Calculated properties

[r²SCAN] Si4 Ta1 Zr5 in P4/mbm: magnetic moment = 0.00 μB/formula unit